Computed values

| compound | symmetry | theory | result |
|---|---|---|---|
| Co2 Si2 Zr1 | Fmmm, no. 69 | DFT-PBEsol | unit cell volume 262.9 Å³; number of formula units Z 4; volume per atom 13.14 Å³ |
| Bi3CuO6 | P2/m | r²SCAN+U | cell volume V (10 atoms) 146.0 Å³ |
| Ba2 Bi1 La1 O6 | C2/m, no. 12 | DFT (r2SCAN) | unit cell volume 341.1 Å³; number of formula units Z 2 |
| Ba2 Br1 H3 | P3̄m1, no. 164 | optPBE-vdW | unit cell volume (6 atoms) 132.5 Å³ |
| Au1 Pt1 Sr8 | C2/m, no. 12 | hybrid DFT (HSE06) | conventional cell volume 965.2 Å³; number of formula units Z 2; volume per atom 48.26 Å³ |
| hafnium titanate | Cmmm, no. 65 | WC | unit cell volume 137.4 Å³; number of atoms in the cell 12 |
| Ca8 Li1 Pd3 | P422, no. 89 | hybrid DFT (HSE06) | cell volume 357.2 Å³; number of atoms in the cell 12 |
| rubidium germanium chloride | Pnma, no. 62 | DFT (r2SCAN) | volume of the conventional unit cell (Z = 4) 556.8 Å³; volume per atom 27.84 Å³ |
| Mg3 Pt2 Zr1 | Pmc2₁, no. 26 | PET-OMat-S (machine-learned potential) | cell volume V (Z = 2) 227.9 Å³ |
| LaYTa2O8 | C2 | DFT (r2SCAN) | cell volume V (Z = 2) 312.9 Å³ |
| Ge2 Ir1 Ni1 Pd2 | P4̄m2, no. 115 | MACE-MPA-0 (machine-learned potential) | unit-cell volume (6 atoms) 89.77 Å³ |
| Al3 Ca2 Pd2 | C2/m, no. 12 | DFT (r2SCAN) | conventional cell volume 286.2 Å³; number of atoms in the cell 14 |
| Cl6 Li2 Rb1 Y1 | R3̄, no. 148 | r²SCAN+rVV10 | volume of the unit cell (hexagonal axes) 855.0 Å³; number of atoms in the cell 30; volume per atom 28.50 Å³ |
| Ca4 O5 Zn1 | C2/m, no. 12 | DFT (r2SCAN) | unit cell volume (Z = 2) 258.0 Å³ |
| cesium antimonide | P6₃/mmc, no. 194 | DFT-PBEsol | cell volume 391.7 Å³; number of atoms in the cell 8 |
| Hf1 Si2 Zr1 | Cmmm, no. 65 | DFT-PBE | volume of the conventional unit cell 143.6 Å³; number of atoms in the cell 8; volume per atom 17.95 Å³ |